First-principles data

Task: estimate the rev-vdW-DF2 result for MoWSeTe3 in Pm.
Answer: unit-cell volume 291.6 Å³ and number of formula units Z 2

Task: estimate the DFT-PBEsol result for CuRb2KO2 in I4/mmm.
Answer: unit-cell volume 278.8 Å³ and number of atoms in the cell 12

Q: What does DFT-PBEsol give for Ta5Nb5Mn2 in Pmmm?
A: The unit-cell volume (12 atoms) is 196.2 Å³.

Task: estimate the r2SCAN+rVV10 result for ZrY2S5 in Pnma.
Answer: unit-cell volume (Z = 4) 646.1 Å³ and volume per atom 20.19 Å³